AlO(OH) [Pmn21] / r2SCAN, for one domain at 0 K / size of the longitudinal piezoelectric coefficient d along c: 5.3 pC/N